First-principles data

TaW5 intermetallic in C2/m, no. 12 by HSE06 → cell volume 193.4 Å³, number of formula units Z 2
Cs3PtF (cesium platinum fluoride) in R-3c, no. 167 by r2SCAN+rVV10 → cell volume (hexagonal axes, 30 atoms) 1027 Å³